crystal & symmetry & functional & result \\
\hline
magnesium cobalt boride (MgCo2B6) & Immm & r²SCAN & volume of the unit cell (Z = 2) 149.9 Å³; volume per atom 8.330 Å³ \\
calcite-type MgCO3 & - & r2SCAN+D4 & volume of the unit cell (hexagonal axes, Z = 6) 274.7 Å³ \\
CsRb intermetallic & Fm-3m & PBE & volume of the unit cell 911.3 Å³; number of formula units Z 4; volume per atom 113.9 Å³ \\
Fe2HfO4 & Fd-3m & MACE-MPA-0 (machine-learned potential) & volume of the unit cell 703.1 Å³; number of atoms in the cell 56 \\
scandium zirconium vanadium antimonide (ScZrV2Sb2) & I4mm & PBEsol & volume of the unit cell 226.6 Å³; number of formula units Z 2; volume per atom 18.88 Å³ \\
lanthanum vanadium nitride (La3V2N6) & I4/mmm & r²SCAN & volume of the unit cell 304.3 Å³; number of atoms in the cell 22 \\
AlTaO4 & C2/m & MACE-MPA-0 (machine-learned potential) & volume of the unit cell (24 atoms) 292.5 Å³ \\
MgTiAuAg intermetallic & F-43m & EAM (force field) & volume of the unit cell (16 atoms) 294.0 Å³ \\
SnGe2Se2Te & P3m1 & PBE & volume of the unit cell (Z = 1) 161.2 Å³; volume per atom 26.86 Å³ \\
antiperovskite Fe3SnN & Pm-3m & PBE & volume of the unit cell (Z = 1) 59.00 Å³ \\
AuO & C2/m & r²SCAN & volume of the unit cell (8 atoms) 127.7 Å³ \\
hexagonal CrSi2 & - & PET-OMAD-S (machine-learned potential) & volume of the unit cell 104.4 Å³; number of formula units Z 3 \\
Pt8Cu & I4/mmm & r²SCAN & volume of the unit cell (18 atoms) 268.4 Å³ \\
sodium yttrium osmium silicide (NaYOs3Si3) & P4/nmm & r²SCAN & volume of the unit cell (16 atoms) 282.9 Å³; volume per atom 17.68 Å³ \\
NiAg2O4 & I41/a & PBE & volume of the unit cell (Z = 4) 337.3 Å³ \\
MgZnO2 & Cm & PET-OMat-S (machine-learned potential) & volume of the unit cell 295.4 Å³; number of formula units Z 6 \\